DFT results

Q: What does DFT (r2SCAN) give for tetragonal Sc2Pd2In (P4/mbm, No. 127)?
A: The average net Bader charge per Sc atom is 1.60 e, the average net Bader charge per Pd atom is -1.41 e and the average net Bader charge per In atom is -0.38 e.

Q: What does DFT (r2SCAN) give for cubic TiVMo2 (F-43m, No. 216)?
A: The average net Bader charge per Ti atom is 1.10 e, the average net Bader charge per V atom is 0.45 e and the average net Bader charge per Mo atom is -0.78 e.